DFT results

Task: estimate the r2SCAN+rVV10, against HSE06's band edges result for As on S's site in Mg2CdSeS2 in Cmc21.
Answer: donor level below the CBM 2.35 eV, acceptor transition level relative to the valence band maximum 1.61 eV and deepest defect transition level, from the nearer of the VBM and CBM 1.61 eV

Q: What does r2SCAN, against HSE06's band edges give for the point defect $\mathrm{Ti_{Y}}$ in BiY$_3$O$_6$ in R$\bar{3}$?
A: The donor level below the CBM is 1.30 eV, the acceptor transition level relative to the valence band maximum is 2.54 eV and the deepest defect transition level, from the nearer of the VBM and CBM is 1.30 eV.

Task: estimate the r2SCAN+rVV10, against HSE06's band edges result for interstitial As in CO2 in Pa-3.
Answer: donor level below the CBM 5.56 eV, acceptor transition level relative to the valence band maximum 6.11 eV and deepest defect transition level, from the nearer of the VBM and CBM 3.18 eV

Task: estimate the r2SCAN+rVV10, against HSE06's band edges result for the point defect $\mathrm{In_{Zn}}$ in Zn$_5$Te$_4$Se in P3m1.
Answer: donor level below the CBM 0.35 eV and deepest defect transition level, from the nearer of the VBM and CBM 0.35 eV

Q: What does r2SCAN, against HSE06's band edges give for the point defect $\mathrm{Co_{i}}$ in Zn$_4$Se$_3$S in R3m?
A: The donor level below the CBM is 0.12 eV and the deepest defect transition level, from the nearer of the VBM and CBM is 0.12 eV.

Q: What does r2SCAN, against HSE06's band edges give for the point defect $\mathrm{V_{O}}$ in perovskite SnBaO$_3$?
A: The donor level below the CBM is 0.04 eV and the deepest defect transition level, from the nearer of the VBM and CBM is 0.19 eV.

Q: What does r2SCAN+rVV10, against HSE06's band edges give for interstitial H in Cu3TaTe4 in P-43m?
A: The donor level below the CBM is 1.19 eV, the acceptor transition level relative to the valence band maximum is 0.90 eV and the deepest defect transition level, from the nearer of the VBM and CBM is 0.82 eV.

Q: What does r2SCAN, against HSE06's band edges give for the point defect $\mathrm{Zn_{Pb}}$ in ZrPbO$_3$ in Pbam?
A: The donor level below the CBM is 3.53 eV, the acceptor transition level relative to the valence band maximum is 3.23 eV and the deepest defect transition level, from the nearer of the VBM and CBM is 0.62 eV.

Task: estimate the a hydrogen-like model (on r2SCAN's band mass) result for the point defect $\mathrm{H_{i}}$ in LiNbO3-type SnZnO$_3$ in R3c (remark: a hydrogen-like estimate).
Answer: donor level below the CBM 0.01 eV and deepest defect transition level, from the nearer of the VBM and CBM 0.01 eV

Q: What does r2SCAN, against HSE06's band edges give for the point defect $\mathrm{Co_{Si}}$ in CdMgSi$_2$As$_4$ in I$\bar{4}$?
A: The donor level below the CBM is 1.45 eV, the acceptor transition level relative to the valence band maximum is 0.69 eV, the deepest defect transition level, from the nearer of the VBM and CBM is 0.92 eV, the defect-related photoluminescence (PL) peak energy is 0.86 eV and the classical capture barrier is 1.75 eV.

Q: What does r2SCAN, against HSE06's band edges give for the point defect $\mathrm{Co_{i}}$ in SnSr$_2$O$_4$ in Cmce?
A: The donor level below the CBM is 0.63 eV and the deepest defect transition level, from the nearer of the VBM and CBM is 1.42 eV.

Q: What does r2SCAN, against HSE06's band edges give for the point defect $\mathrm{Si_{Se}}$ in Al$_2$GeSe in I$\bar{4}$2d?
A: The donor level below the CBM is 1.62 eV and the deepest defect transition level, from the nearer of the VBM and CBM is 0.85 eV.

Q: What does r2SCAN, against HSE06's band edges give for the point defect $\mathrm{Fe_{Ta}}$ in M'-TaYO$_4$ in P2/c?
A: The donor level below the CBM is 4.83 eV, the acceptor transition level relative to the valence band maximum is 2.08 eV and the deepest defect transition level, from the nearer of the VBM and CBM is 2.53 eV.

Q: What does r2SCAN, against HSE06's band edges give for the point defect $\mathrm{H_{i}}$ in Sn$_2$Ca$_2$Li$_2$Te$_5$ in P$\bar{3}$m1?
A: The donor level below the CBM is 1.11 eV, the acceptor transition level relative to the valence band maximum is 0.59 eV, the deepest defect transition level, from the nearer of the VBM and CBM is 0.59 eV and the defect formation energy of interstitial hydrogen in the +1 charge state for E$_F$ at the top of the valence band is 1.36 eV.

Task: estimate the r2SCAN, against HSE06's band edges result for the point defect $\mathrm{H_{i}}$ in Sn$_3$Ca$_2$SrTe$_6$ in P$\bar{3}$m1.
Answer: donor level below the CBM 1.20 eV, acceptor transition level relative to the valence band maximum 0.36 eV, deepest defect transition level, from the nearer of the VBM and CBM 0.36 eV and defect formation energy of interstitial hydrogen in the +1 charge state for E$_F$ at the top of the valence band 1.46 eV